When orthorhombic BiCdCaK2Sb (I212121, orthorhombic) is calculated with HSE06, the computed electronic band gap is 0.93 eV.
When rhombohedral ZnScInO4 (R3m, rhombohedral) (constrained to the InGaZnO4 lattice) is calculated with HSE06, the computed electronic band gap is 3.78 eV.